Simulation summary

1. orthorhombic Mg3ZnS4 (space group Pmn2_1), (010)-oriented surface: r²SCAN specific surface energy 0.55 J/m²